Simulation summary

Task: estimate the HSE06+SOC result for electron carriers in orthorhombic silicon phosphide (space group Cmc2$_{1}$, orthorhombic).
Answer: thermoelectric power at 600 K and a carrier density of 1e+18 cm⁻³ -667 μV K⁻¹, thermoelectric power at 600 K and a carrier density of 1e+19 cm⁻³ -469 μV K⁻¹, thermoelectric power at 600 K and a carrier density of 1e+20 cm⁻³ -275 μV K⁻¹ and thermoelectric power at 600 K and a carrier density of 1e+21 cm⁻³ -104 μV K⁻¹

Q: What does MACE-MPA-0 (machine-learned potential) give for SnGeO4 (space group Pmmm)?
A: The atomic volume is 11.2 A^3/atom.